Computed values

MS1 run on Y3Ni2Ag3 in P-62m, +1% biaxial strain in the (0001) plane (remark: doubtful: the average over energy may be far from the value at the Fermi level itself, and can even change the other way) finished: mean density of states in a window of roughly ±0.2 eV centred on EF = 0.712 states/eV per atom
PBEsol run on SrPtP in P-6m2 (remark: without LO-TO splitting) finished: highest Γ-point phonon frequency = 318 1/cm
r2SCAN run on La5PdZn4 in P4/mmm finished: perceptual lightness L* = 81, colour parameter a* = -4, b* = 0.00, metric chroma C*ab = 4
r2SCAN+rVV10 run on C17H14CoN2O4 in P-1 finished: number of 2p electrons per nitrogen atom in filled states = 3.6, barycentre of the filled part of the N 2p band referenced to the valence band edge Ev = -5.48 eV, number of 1s electrons per hydrogen atom in filled states = 0.7, barycentre of the filled part of the H 1s band referenced to the valence band edge Ev = -6.18 eV, number of 3d electrons per cobalt atom in filled states = 7.2, barycentre of the filled part of the Co 3d band referenced to the valence band edge Ev = -1.89 eV
HSE06 run on m-HfO2, S_O-Ta_Hf pair (remark: some electrons of S_O–Ta_Hf(-2) may be the host's own; a level of S_O–Ta_Hf may be missing) finished: total magnetization for charge state q = -2 = 1 Bohr magnetons
TASK run on Ba3CaS4 in P4/mmm, at the lattice parameters of Ba3CaSe4 finished: computed band gap = 3.79 eV
r2SCAN+rVV10 run on In2TeSe in P-6m2 finished: DOS effective mass md* of the conduction band = 0.11 m₀, 300 K effective density of conduction-band states NC = 8.7e+17 per cm³, ΔE to next CB = 1.23 eV, effective mass of holes = 0.24 m₀, DOS effective mass m*_DOS (holes) = 0.55 m₀, effective density of states in the valence band at 300 K = 1e+19 per cm³
PBEsol+D3(BJ) run on In2PAs in P-6m2, (11-20) facet, t_film = 3.9 Å finished: work function φ = 5.41 eV
r2SCAN run on ZrNbMo2 in P4/mmm finished: number of 4d electrons per zirconium atom in filled states = 3.0, Zr 4d-band center vs. EF (occupied states) = -1.65 eV, number of 4d electrons per niobium atom in filled states = 4.2, Nb 4d-band center vs. EF (occupied states) = -2.00 eV, number of 4d electrons per molybdenum atom in filled states = 5.3, Mo 4d-band center vs. EF (occupied states) = -1.69 eV
r2SCAN+rVV10 run on C18H36La2O18S6 in P-1 finished: elastic modulus c11 = 30.3 GPa, elastic modulus c12 = 14.2 GPa, elastic modulus c13 = 19.7 GPa, elastic modulus c22 = 41.5 GPa, elastic modulus c23 = 21.8 GPa, elastic modulus c33 = 71.9 GPa
PBEsol run on Ca4GeSe5 in I4 finished: softest optical mode frequency at q = 0 (negative if unstable) = 76.54 1/cm, direction-averaged optical dielectric constant = 7.562, long-wavelength index of refraction (isotropic average) = 2.750, birefringence Δn (ne − no) = 0.148
r2SCAN run on CuMgZn2Se4 in I-42m, 300 K finished: heat-carrier mean free path (median) = 100 nm, median vg of heat-carrying phonons = 2.1 km/s, median lifetime of heat-carrying phonons = 46 ps
r2SCAN run on ZrAu9 in C2/m finished: bulk elastic modulus = 153 GPa
HSE06 run on AcMo(PO4)2 in P-3 finished: computed direct gap Eg^dir = 4.98 eV
r2SCAN run on Nb5B2P in I4/mcm finished: plasma frequency = 3.22 eV, root-mean-square Fermi velocity = 5.06 ×10⁵ m/s, ρ0λ product = 25.6 ×10⁻¹⁶ Ω m², smallest principal plasma frequency = 3.21 eV, maximum Drude plasma frequency = 3.22 eV, ρ0λ along the best axis = 24.6 ×10⁻¹⁶ Ω m²
r2SCAN run on Cs2Hg5 in C2/m finished: E_f = -0.27 eV per atom
PBEsol run on double perovskite Ba2ScNbO6 finished: mean atomic volume = 13.7 Å³/atom
r2SCAN run on YbPt(CO3)2 in P-1 finished: spin polarisation P(EF) = -100 %
r2SCAN with HSE06 band edges run on SrV2O6 in C2/m, Li_Sr, in the growth regime where the defect forms most readily (remark: further charges may be stable; The perfect crystal gains by a distortion that a defect or a carrier set off in another calculation, so it is probably unstable at 0 K, and these numbers are for the undistorted form) finished: defect formation energy at mid-gap = 0.58 eV
r2SCAN+rVV10 run on Rh2CuSb in Fm-3m finished: ρ = 11.22 g cm⁻³, decomposition energy ΔEd (compound minus competing phases) = 23 meV atom⁻¹, cohesion energy = 4.95 eV per atom, Fermi-level density of states = 0.67 per eV per atom
r2SCAN+rVV10 run on ZnIn2TeSe3 in P1, 600 K finished: a-axis lattice thermal conductivity of a single 100 nm grain = 1.4 W/(m·K), κL ∥ b (within one 100 nm grain) = 1.5 W/(m·K), single-grain lattice thermal conductivity κl (c axis, 100 nm grain) = 1.7 W/(m·K)
r2SCAN+rVV10 run on CdSn2As2 in R-3m (remark: with spin-orbit coupling) finished: decomposition energy ΔEd (compound minus competing phases) = 43 meV atom⁻¹
r2SCAN+rVV10 run on amorphous 72.2SiO2–11.1Al2O3–16.7CaO (mol%) (remark: a learned potential made the glass) finished: mass density = 2.455 g cm⁻³, elastic modulus = 68.480 GPa, mean cationic coordination number ⟨CN⟩ = 4.323, mean bond distance = 1.814 Å, formation energy per atom = -3.078 eV per atom
r2SCAN run on orthorhombic Ag3Sn, dilute limit of Ga doping (remark: it replaces Sn; with a chemical potential of 0.0 eV for the replaced atom) finished: solution energy relative to the elemental solute = 0.05 eV
r2SCAN+rVV10 and r2SCAN run on MgCdSn2P4 in I-4 finished: electron polaron coupling constant α = 0.155, electron-polaron binding energy Eb = 6.4 meV, conduction-band polaron mass = 0.13 m₀, Fröhlich polaron coupling constant for holes = 0.307, binding energy E_pol of a hole polaron = 13 meV, averaged LO-phonon energy ELO = 41 meV
r2SCAN+rVV10 run on Ca2SnSb4 in P-4m2 finished: avg. Bader charge (Ca) = 1.40 e, avg. Bader charge (Sn) = 0.23 e, avg. Bader charge (Sb) = -0.76 e
r2SCAN+rVV10 run on K2Np2PuSe6 in C2/m finished: current spin polarisation P = 100 %
r2SCAN run on Li6Nb2O7 in P-1 finished: E_above_hull = 66 meV atom⁻¹, cohesion energy = 5.25 eV per atom, ρ = 3.83 g cm⁻³
r2SCAN run on BaAl2Si2 in P-3m1 finished: total solar absorptance of an opaque surface = 58 %, luminous transmittance T_lum for a 10 nm thin film = 33 %, width of the hyperbolic region = 0.00 eV, mean imaginary dielectric constant ε₂ due to interband transitions at wavelengths of 800 to 2500 nm = 7.5
r2SCAN run on NbV8Al2 in C2/m finished: modulus of the aluminum nuclear quadrupole coupling e²Qq/h = 4.72 MHz, highest-frequency Al NQR line = 1.39 MHz
r2SCAN+SOC run on Sc3Bi2Te in C2/m finished: mean density of states in a window of roughly ±0.4 eV centred on EF = 0.508 states/eV per atom
r2SCAN+D3(BJ)+SOC run on Zr3S3Se2Te in P3m1 finished: E_f = -1.63 eV per atom